DFT results

r²SCAN+rVV10 gives Cs₂UO₂Se₂ (C2/m, no. 12) a one-dimensional rms displacement of Cs atoms at 0 K of 0.047 Å, a one-dimensional rms displacement of U atoms at 0 K of 0.032 Å, a one-dimensional rms displacement of O atoms at 0 K of 0.066 Å and a one-dimensional rms displacement of Se atoms at 0 K of 0.048 Å.
r2SCAN gives Rb2Cu(H2P2O7)2·2H2O (P-1) a one-dimensional rms displacement of Rb atoms at 0 K of 0.057 Å, a one-dimensional rms displacement of Cu atoms at 0 K of 0.047 Å, a one-dimensional rms displacement of H atoms at 0 K of 0.135 Å, a one-dimensional rms displacement of P atoms at 0 K of 0.047 Å and a one-dimensional rms displacement of O atoms at 0 K of 0.070 Å.
r2SCAN gives Cu₂HgO₄ (I4₁/amd, no. 141) a one-dimensional rms displacement of Cu atoms at 0 K of 0.042 Å, a one-dimensional rms displacement of Hg atoms at 0 K of 0.043 Å and a one-dimensional rms displacement of O atoms at 0 K of 0.058 Å.
r2SCAN gives NdBi₂O₄Cl (P4/mmm, no. 123) a one-dimensional rms displacement of Nd atoms at 0 K of 0.032 Å, a one-dimensional rms displacement of Bi atoms at 0 K of 0.030 Å, a one-dimensional rms displacement of O atoms at 0 K of 0.056 Å and a one-dimensional rms displacement of Cl atoms at 0 K of 0.068 Å.
r2SCAN gives IrPdB (Fdd2) a one-dimensional rms displacement of Ir atoms at 0 K of 0.027 Å, a one-dimensional rms displacement of Pd atoms at 0 K of 0.037 Å and a one-dimensional rms displacement of B atoms at 0 K of 0.061 Å.
r²SCAN+U predicts that MnZrO₃ (R3c, no. 161) has a one-dimensional rms displacement of Mn atoms at 0 K of 0.044 Å, a one-dimensional rms displacement of Zr atoms at 0 K of 0.033 Å and a one-dimensional rms displacement of O atoms at 0 K of 0.056 Å.
r2SCAN gives SrSn4 (Cmcm) a one-dimensional rms displacement of Sr atoms at 0 K of 0.047 Å and a one-dimensional rms displacement of Sn atoms at 0 K of 0.047 Å.
r2SCAN predicts that Zn₂SnSiAs₄ (I4̄2m, no. 121) has a one-dimensional rms displacement of Zn atoms at 0 K of 0.047 Å, a one-dimensional rms displacement of Sn atoms at 0 K of 0.038 Å, a one-dimensional rms displacement of Si atoms at 0 K of 0.049 Å and a one-dimensional rms displacement of As atoms at 0 K of 0.041 Å.
r2SCAN predicts that Han purple (BaCuSi₂O₆) (I4₁/acd, no. 142) has a one-dimensional rms displacement of Ba atoms at 0 K of 0.040 Å, a one-dimensional rms displacement of Cu atoms at 0 K of 0.041 Å, a one-dimensional rms displacement of Si atoms at 0 K of 0.043 Å and a one-dimensional rms displacement of O atoms at 0 K of 0.061 Å.
r2SCAN gives LaCu₂O₄ (I4₁/a, no. 88) a one-dimensional rms displacement of La atoms at 0 K of 0.032 Å, a one-dimensional rms displacement of Cu atoms at 0 K of 0.038 Å and a one-dimensional rms displacement of O atoms at 0 K of 0.056 Å.
r2SCAN predicts that Mg3MoO6 (R-3) has a one-dimensional rms displacement of Mg atoms at 0 K of 0.052 Å, a one-dimensional rms displacement of Mo atoms at 0 K of 0.033 Å and a one-dimensional rms displacement of O atoms at 0 K of 0.056 Å.
r2SCAN predicts that Gd₃ONSe₂ (C2/m, no. 12) has a one-dimensional rms displacement of Gd atoms at 0 K of 0.032 Å, a one-dimensional rms displacement of O atoms at 0 K of 0.055 Å, a one-dimensional rms displacement of N atoms at 0 K of 0.055 Å and a one-dimensional rms displacement of Se atoms at 0 K of 0.043 Å.
r2SCAN predicts that Ba₂N₂F (C2/c, no. 15) has a one-dimensional rms displacement of Ba atoms at 0 K of 0.039 Å, a one-dimensional rms displacement of N atoms at 0 K of 0.061 Å and a one-dimensional rms displacement of F atoms at 0 K of 0.078 Å.
r²SCAN+rVV10 predicts that BaCuCrTe₃ (P2₁/m, no. 11) has a one-dimensional rms displacement of Ba atoms at 0 K of 0.041 Å, a one-dimensional rms displacement of Cu atoms at 0 K of 0.053 Å, a one-dimensional rms displacement of Cr atoms at 0 K of 0.045 Å and a one-dimensional rms displacement of Te atoms at 0 K of 0.039 Å.
r2SCAN predicts that metavariscite (AlPO₄·2H₂O) has a one-dimensional rms displacement of Al atoms at 0 K of 0.045 Å, a one-dimensional rms displacement of H atoms at 0 K of 0.138 Å, a one-dimensional rms displacement of P atoms at 0 K of 0.038 Å and a one-dimensional rms displacement of O atoms at 0 K of 0.060 Å.
r2SCAN gives TiFe₆Ge₆ (P6/mmm, no. 191) a one-dimensional rms displacement of Ti atoms at 0 K of 0.045 Å, a one-dimensional rms displacement of Fe atoms at 0 K of 0.038 Å and a one-dimensional rms displacement of Ge atoms at 0 K of 0.040 Å.
r²SCAN+rVV10 gives monoclinic K₂TeBr₆ (P2₁/c, no. 14) a one-dimensional rms displacement of K atoms at 0 K of 0.075 Å, a one-dimensional rms displacement of Te atoms at 0 K of 0.042 Å and a one-dimensional rms displacement of Br atoms at 0 K of 0.058 Å.
r2SCAN predicts that Ga₄B₆O₁₅ (R3, no. 146) has a one-dimensional rms displacement of Ga atoms at 0 K of 0.036 Å, a one-dimensional rms displacement of B atoms at 0 K of 0.052 Å and a one-dimensional rms displacement of O atoms at 0 K of 0.053 Å.
r2SCAN gives β-SrAl₂O₄ (P6₃, no. 173) a one-dimensional rms displacement of Sr atoms at 0 K of 0.044 Å, a one-dimensional rms displacement of Al atoms at 0 K of 0.044 Å and a one-dimensional rms displacement of O atoms at 0 K of 0.061 Å.
r2SCAN predicts that LaNiSn (Pnma, no. 62) has a one-dimensional rms displacement of La atoms at 0 K of 0.037 Å, a one-dimensional rms displacement of Ni atoms at 0 K of 0.051 Å and a one-dimensional rms displacement of Sn atoms at 0 K of 0.037 Å.
r2SCAN predicts that NaZnP (P4/nmm, no. 129) has a one-dimensional rms displacement of Na atoms at 0 K of 0.071 Å, a one-dimensional rms displacement of Zn atoms at 0 K of 0.048 Å and a one-dimensional rms displacement of P atoms at 0 K of 0.052 Å.
r2SCAN predicts that Sc₂InS₄ (Fd3̄m, no. 227) has a one-dimensional rms displacement of Sc atoms at 0 K of 0.050 Å, a one-dimensional rms displacement of In atoms at 0 K of 0.041 Å and a one-dimensional rms displacement of S atoms at 0 K of 0.053 Å.
r2SCAN gives NiPd₃Si₄ (P2₁/m, no. 11) a one-dimensional rms displacement of Ni atoms at 0 K of 0.042 Å, a one-dimensional rms displacement of Pd atoms at 0 K of 0.036 Å and a one-dimensional rms displacement of Si atoms at 0 K of 0.049 Å.
r²SCAN+rVV10 gives Sr3BiN (P63/mmc) a one-dimensional rms displacement of Sr atoms at 0 K of 0.045 Å, a one-dimensional rms displacement of Bi atoms at 0 K of 0.039 Å and a one-dimensional rms displacement of N atoms at 0 K of 0.061 Å.
r²SCAN+rVV10 gives CuAlP₂Se₆ (R3, no. 146) a one-dimensional rms displacement of Cu atoms at 0 K of 0.059 Å, a one-dimensional rms displacement of Al atoms at 0 K of 0.056 Å, a one-dimensional rms displacement of P atoms at 0 K of 0.047 Å and a one-dimensional rms displacement of Se atoms at 0 K of 0.045 Å.
r2SCAN predicts that Heusler Co₂TiSi has a one-dimensional rms displacement of Co atoms at 0 K of 0.038 Å, a one-dimensional rms displacement of Ti atoms at 0 K of 0.037 Å and a one-dimensional rms displacement of Si atoms at 0 K of 0.045 Å.
r2SCAN predicts that Ta₄Fe₄Si₇ (I4/mmm, no. 139) has a one-dimensional rms displacement of Ta atoms at 0 K of 0.028 Å, a one-dimensional rms displacement of Fe atoms at 0 K of 0.036 Å and a one-dimensional rms displacement of Si atoms at 0 K of 0.045 Å.
r2SCAN gives Sc₃Cu₄Si₄ (Immm, no. 71) a one-dimensional rms displacement of Sc atoms at 0 K of 0.044 Å, a one-dimensional rms displacement of Cu atoms at 0 K of 0.043 Å and a one-dimensional rms displacement of Si atoms at 0 K of 0.047 Å.
r²SCAN+rVV10 gives zinc-blende GaSb (F4̄3m, no. 216) a one-dimensional rms displacement of Ga atoms at 0 K of 0.045 Å and a one-dimensional rms displacement of Sb atoms at 0 K of 0.038 Å.
r²SCAN+U gives FeTiO3 (Cc) a one-dimensional rms displacement of Fe atoms at 0 K of 0.042 Å, a one-dimensional rms displacement of Ti atoms at 0 K of 0.038 Å and a one-dimensional rms displacement of O atoms at 0 K of 0.054 Å.
r2SCAN predicts that Ca₂Al₂O₅ (Fmmm, no. 69) has a one-dimensional rms displacement of Ca atoms at 0 K of 0.046 Å, a one-dimensional rms displacement of Al atoms at 0 K of 0.045 Å and a one-dimensional rms displacement of O atoms at 0 K of 0.054 Å.
r²SCAN+rVV10 gives beta-KBiS₂ a one-dimensional rms displacement of K atoms at 0 K of 0.061 Å, a one-dimensional rms displacement of Bi atoms at 0 K of 0.037 Å and a one-dimensional rms displacement of S atoms at 0 K of 0.057 Å.